Computed values

compound & symmetry & functional & remark & result \\
\hline
dehydroxylated pyrophyllite (Al2Si4O11) & P-1 & r2SCAN+D4 & - & cell volume (Z = 1) 217.8 Å³ \\
LiCa2SbO & P4/mmm & PBEsol & - & cell volume 96.81 Å³; number of formula units Z 1 \\
iron & Fm-3m & rMS-RPBEl & doubtful & cell volume (4 atoms) 47.82 Å³ \\
YTiP & Pnma & r2SCAN & - & cell volume (12 atoms) 228.2 Å³; volume per atom 19.02 Å³ \\
Fe5Be2P & Fmmm & r2SCAN & - & cell volume 667.5 Å³; number of formula units Z 8 \\
MoRh8 & I4/mmm & MACE-MPA-0 (machine-learned potential) & - & cell volume (Z = 2) 258.6 Å³ \\
Pb2AlBiO6 & Fm-3m & r2SCAN & - & cell volume 511.8 Å³; number of atoms in the cell 40 \\
CsBeAsO4 & Pna21 & r2SCAN0 & - & cell volume (28 atoms) 423.6 Å³ \\
Cu4Au3Ge & P4/mmm & r2SCAN & - & cell volume (8 atoms) 115.2 Å³ \\
CuInSi4P4 & P1 & r2SCAN & - & cell volume (10 atoms) 196.2 Å³; volume per atom 19.62 Å³ \\
MgAl2HfO6 & R3 & r2SCAN & - & cell volume (hexagonal axes, 30 atoms) 289.7 Å³ \\
Hg2SiS4 & I-42m & HSE06 & - & cell volume (14 atoms) 350.4 Å³; volume per atom 25.03 Å³ \\